Simulation summary

crystal, theory, AFQMC correction to E_coh [eV atom⁻¹]
rhombohedral tetraaluminium tricarbide, AFQMC on cohesion (against r2SCAN), -0.04